Within r2SCAN, MgPt6Sn in P4/mmm is found to have a colour CIELAB (L*) of 83, a colour CIELAB (a*) of -3, a colour CIELAB (b*) of -2 and a colour CIELAB (C*) of 4.
Within r2SCAN, Cu1 Ir2 Ti3 in Cmmm is found to have a bulk modulus of 211 GPa.
TlHg3F7 in C2/m was studied in r2SCAN, where its formation energy equals -1.64 eV/atom.
Ca2 La3 Rh2 in C2/m was studied in r2SCAN, where its electrons per atom (filled shells, La 5d) equals 2.3, its band centre from the Fermi level (filled shells, La 5d) equals -1.70 eV, its electrons per atom (filled shells, La 4f) equals 0.2, its band centre from the Fermi level (filled shells, La 4f) equals -1.92 eV, its electrons per atom (filled shells, Rh 4d) equals 8.5 and its band centre from the Fermi level (filled shells, Rh 4d) equals -2.44 eV.